formula & symmetry & method & result \\
\hline
Ba2SrZr3O9 & No. 164 & DFT-PBE & cell volume V 224.8 Å³; number of formula units Z 1; volume per atom 14.99 Å³ \\
Sb3TeSe6 & No. 11 & r2SCAN+rVV10 & unit cell volume (20 atoms) 589.2 Å³; volume per atom 29.46 Å³ \\
Ge3SiTe5 & Pc & r2SCAN+rVV10 & conventional cell volume 2114 Å³; number of formula units Z 8 \\
BaAgAl2 & No. 166 & DFT (r2SCAN) & unit cell volume (hexagonal axes, 12 atoms) 324.5 Å³ \\
Ca3In2P4 & No. 58 & DFT (r2SCAN) & volume of the unit cell 431.8 Å³; number of formula units Z 2 \\
GeS2 & No. 137 & r2SCAN+D3(BJ) & conventional cell volume 133.0 Å³; number of atoms in the cell 6 \\
RuGaSb & F-43m & DFT-PBEsol & unit cell volume (Z = 4) 226.9 Å³ \\
Ba2SnO4 & No. 40 & SevenNet-0 (machine-learned potential) & volume of the conventional unit cell 570.0 Å³; number of atoms in the cell 28; volume per atom 20.36 Å³ \\
ZrMoSi2 & No. 166 & DFT (LDA) & volume of the unit cell (hexagonal axes) 199.5 Å³; number of formula units Z 3; volume per atom 16.62 Å³ \\
Cs2AgTaTe4 & Fddd & r2SCAN+rVV10 & cell volume V 2574 Å³; number of atoms in the cell 64; volume per atom 40.22 Å³ \\
Bi2Ge3Se6 & No. 166 & rev-vdW-DF2 & cell volume (hexagonal axes, 33 atoms) 840.2 Å³; volume per atom 25.46 Å³ \\
Ca12Al14O33 & I-4 & DFT (r2SCAN) & conventional cell volume 1715 Å³; number of atoms in the cell 118 \\